DFT results

* YHf2B6 (space group P6/mmm): PET-OMAD-S (machine-learned potential) volume of the conventional unit cell 93.33 Å³, number of formula units Z 1, volume per atom 10.37 Å³
* Hf2ZrVN4 (space group Pmmm): MACE-MPA-0 (machine-learned potential) volume of the conventional unit cell 89.85 Å³, number of atoms in the cell 8
* BaNiGe2 (space group Cmcm): r2SCAN volume of the conventional unit cell (16 atoms) 348.3 Å³, volume per atom 21.77 Å³
* TiPt2NiSi4 (space group Pm): PBE volume of the conventional unit cell 118.4 Å³, number of atoms in the cell 8, volume per atom 14.80 Å³
* Nd2Co(SO4)2(TeO3)2 (space group P-1): r²SCAN+U volume of the conventional unit cell 304.9 Å³, number of atoms in the cell 21
* anatase titanium(IV) oxide (space group I4_1/amd): AM05 volume of the conventional unit cell 136.4 Å³, number of formula units Z 4
* BiTaC2 (space group P3m1): PBE+D3(BJ) volume of the conventional unit cell 208.2 Å³, number of atoms in the cell 12
* orthorhombic-II zirconium(IV) oxide: TM volume of the conventional unit cell 121.5 Å³, number of formula units Z 4
* MgCdZn2S4 (space group P3m1): MACE-MPA-0 (machine-learned potential) volume of the conventional unit cell 358.9 Å³, number of formula units Z 2
* WSi (space group Cmmm): LDA volume of the conventional unit cell (4 atoms) 56.16 Å³
* AuNi3 (space group Pm-3m): LDA volume of the conventional unit cell 46.72 Å³, number of formula units Z 1
* YNbO4 (yttrium orthoniobate) (space group P-4m2): PBE volume of the conventional unit cell (6 atoms) 70.38 Å³, volume per atom 11.73 Å³
* Zn5Sn3VN9 (space group P2_1): r2SCAN volume of the conventional unit cell (Z = 2) 459.7 Å³
* GaSi23 (space group Pm-3n): r2SCAN volume of the conventional unit cell (Z = 2) 1058 Å³
* HfTaCu (space group P4/nmm): MS-PBEl volume of the conventional unit cell (Z = 2) 101.5 Å³
* perovskite barium metastannate: PET-OMAD-S (machine-learned potential) volume of the conventional unit cell 70.23 Å³, number of formula units Z 1